Calculated properties

According to r²SCAN, Sr2InHfO6 in P21/c has a logarithmic volume derivative of the magnetic moment of 0.21 and an incompressibility K of 137 GPa. According to HSE, the ZnAlON(010) surface in Pca2_1 (outermost layer ZnO, subsurface AlN, from the bulk band edges) has a surface electron affinity of 2.73 eV.